Simulation summary

## tetragonal BaNi2As2 (I4/mmm)
r2SCAN results
As 4p orbital occupancy per atom: 4.1
EF-referenced center of mass of the occupied As 4p partial DOS: -3.71 eV

## Gd2IrLiO6 (P2_1/c)
r2SCAN results
O 2p orbital occupancy per atom: 4.9
EF-referenced center of mass of the occupied O 2p partial DOS: -3.67 eV

## CeK3La2S6 (C2/m)
r2SCAN+rVV10 results
Ce 4f orbital occupancy per atom: 1.2
mean energy of the filled cerium 4f states measured from the valence band edge: -0.26 eV
S 3p orbital occupancy per atom: 4.8
mean energy of the filled sulfur 3p states measured from the valence band edge: -2.97 eV

## C14H13N3O2S (P-1)
r2SCAN+rVV10 results
N 2p orbital occupancy per atom: 3.2
mean energy of the filled nitrogen 2p states measured from the valence band edge: -4.87 eV
S 3p orbital occupancy per atom: 3.8
mean energy of the filled sulfur 3p states measured from the valence band edge: -4.28 eV

## Mo2Ni3O11Te (C2/m)
r2SCAN+U results
Te 5p orbital occupancy per atom: 1.9
mean energy of the filled tellurium 5p states measured from the valence band edge: -4.19 eV
O 2p orbital occupancy per atom: 4.9
mean energy of the filled oxygen 2p states measured from the valence band edge: -3.01 eV

## Na3Cr2USe6 (C2/m)
r2SCAN results
Cr 3d orbital occupancy per atom: 4.7
EF-referenced center of mass of the occupied Cr 3d partial DOS: -2.97 eV
U 6d orbital occupancy per atom: 2.3
U 5f orbital occupancy per atom: 3.1
EF-referenced center of mass of the occupied U 5f partial DOS: -0.93 eV
Se 4p orbital occupancy per atom: 4.8

## Ca4PtAg3 (P4/mmm)
r2SCAN results
Pt 5d orbital occupancy per atom: 9.5
EF-referenced center of mass of the occupied Pt 5d partial DOS: -2.86 eV
Ag 4d orbital occupancy per atom: 9.9
EF-referenced center of mass of the occupied Ag 4d partial DOS: -5.10 eV

## IrPdY2 (P4/mmm)
r2SCAN results
Y 4d orbital occupancy per atom: 2.0
EF-referenced center of mass of the occupied Y 4d partial DOS: -2.75 eV
Ir 5d orbital occupancy per atom: 8.1
EF-referenced center of mass of the occupied Ir 5d partial DOS: -2.55 eV
Pd 4d orbital occupancy per atom: 9.3
EF-referenced center of mass of the occupied Pd 4d partial DOS: -3.50 eV